Simulation summary

r²SCAN predicts that WFe₂NiN₄ (space group I4̄2m) has a cell volume V (Z = 2) of 180.0 Å³.